{"compound": "melt-quenched amorphous B0.5N0.5:H (8 at.% H, mass density 2.595 g cm⁻³)", "method": "r²SCAN with HSE06's shift", "remark": "a learned potential made the glass; this method failed a lab check: refractive index", "refractive index (633 nm)": 2.126}
{"compound": "melt-quenched amorphous SiCN (atomic ratio Si:C:N = 45:16:39, mass density 2.666 g cm⁻³)", "method": "r²SCAN with HSE06's shift", "remark": "a learned potential made the glass; this method failed a lab check: refractive index", "refractive index (633 nm)": 2.294}